Mn(NH3)2I2 [C2/m] was studied in r2SCAN+U+rVV10, where its abs(m_spin) on Mn (SOC) equals 4.19 μ_B. Mn2CoRh9 [P4/mmm] was studied in r2SCAN + SOC, where its Co orbital moment for magnetization along the c axis equals 0.085 μ_B and its local orbital moment on Co for spin quantisation along the a axis equals 0.079 μ_B. Within r²SCAN, Zr2Rh2Ga [Immm] is found to have a real dielectric function ε1(633 nm) of -1.0 and an ε2 at 633 nm of 17. Zr3Pt2NiGe3 [P3m1] (+0.5% biaxial strain in the (11-20) plane) was studied in HSE06 (remark: doubtful), where its electron band mass equals 0.90 mₑ.